Simulation summary

| formula | symmetry | functional | volume of the conventional unit cell [Å³] | number of formula units Z |
|---|---|---|---|---|
| HfTaIn4 | P4/mmm | HSE06 | 134.1 | 1 |